Simulation summary

| Formula | Symmetry | Case | Method | Remark | E_surf [J/m^2] | observed |
|---|---|---|---|---|---|---|
| arsenopyrite-type OsAsS | - | (111̄) face | r2SCAN+rVV10 | - | 1.83 | - |
| WF₆ | Pnma | (101) face | r2SCAN+rVV10 | - | 0.13 | - |
| Ba₃Ag₄Bi₄ | Immm | (011) face, Ba-terminated, with Ag and Bi beneath | r2SCAN+rVV10 | - | 0.61 | - |
| B2 TmIr | - | (110) face | DFT (r2SCAN) | - | 1.70 | - |
| Ba₃IrO₅ | Immm | (001) face, Ba-terminated, with 2 O beneath | DFT (r2SCAN) | - | 0.73 | - |
| CdGa₄Sb₄Se | R3m | (101̄1) face | r2SCAN+rVV10 | - | 0.76 | - |
| Sr₂FeH₆ | Fm3̄m | (331) face, NSP calculation | DFT (r2SCAN) | - | 0.77 | - |
| NbW₂Mo | Immm | (010) face, t_film = 9.0 Å | MS0 | doubtful: it includes the strain energy of another functional's geometry | 3.17 | - |
| Ag₂GaAlS₄ | I4̄ | (110) face | DFT (r2SCAN) | - | 0.52 | - |
| Cd₂SeTe | Pmc2₁ | (110) face, t_film = 11.5 Å | DFT (PBEsol) | - | 0.27 | - |
| ZnGaGeN₃ | P2₁ | (101) face | DFT (r2SCAN) | - | 1.60 | - |
| GaAs | - | (311) face | r2SCAN+rVV10 | - | 1.04 | GaAs (F-43m): surface energy = 0.76 J/m² ((110) face, fracture surface energy) |